Calculated properties

formula & symmetry & method & bulk modulus B_0 [GPa] \\
\hline
CaNi2Cu & R-3m, #166 & DFT-r2SCAN & 110 \\
Hf2MoSi2 & P4/mbm & DFT-r2SCAN & 183 \\
Zr3NbO & Pm-3m, #221 & DFT-r2SCAN & 150 \\
Sc4Al2O & I4/mmm, #139 & DFT-r2SCAN & 85 \\
Li2Cr2O7·2H2O & C2/c & DFT-r2SCAN & 31 \\
La2Rh3Hg & R-3m, #166 & DFT-HSE06 & 113 \\
In3BAl2Sb6 & Pmm2 & PET-MAD-S 1.6 (machine-learned potential) & 50 \\
Sn2SeS & P21/m, #11 & r2SCAN+rVV10 & 32 \\